r2SCAN+U predicts that MnV(PO4)2(OH)2 (P-1, #2) has a unit cell volume (Z = 1) of 164.3 Å³.
DFT-PBE gives GaInO3 (Cm, #8) a unit cell volume (Z = 4) of 250.7 Å³.
DFT-PBE predicts that Sn2GeSi (P3m1, #156) has a unit cell volume of 234.1 Å³ and a number of formula units Z of 2.
r2SCAN+rVV10 predicts that BaMg2P2 (P-3m1, #164) has a unit cell volume (5 atoms) of 124.5 Å³.
DFT-PBEsol predicts that EuZnSn (Immm, #71) has a unit cell volume (Z = 4) of 285.1 Å³.
DFT-PBEsol predicts that BeMg3Se2Te2 (Pmm2, #25) has a unit cell volume of 214.3 Å³ and a number of formula units Z of 1.
rev-vdW-DF2 predicts that Ni3S4 (trinickel tetrasulfide) (R-3m, #166) has a unit cell volume (hexagonal axes) of 312.5 Å³ and a number of formula units Z of 3.
DFT-PBE predicts that tetragonal molybdenum monoboride has a unit cell volume (16 atoms) of 165.8 Å³.
DFT-PBEsol predicts that rosiaite-type strontium metaantimonate has a unit cell volume of 131.1 Å³ and a number of formula units Z of 1.
r2SCAN+rVV10 predicts that YInIr2O7 (Imma) has a unit cell volume (44 atoms) of 507.4 Å³.
vdW-DF gives GaBr2I (C2/m, #12) a unit cell volume of 548.7 Å³, a number of atoms in the cell of 16 and a volume per atom of 34.29 Å³.
DFT-PBE predicts that zircon-type lutetium phosphate (I41/amd, #141) has a unit cell volume of 284.1 Å³, a number of atoms in the cell of 24 and a volume per atom of 11.84 Å³.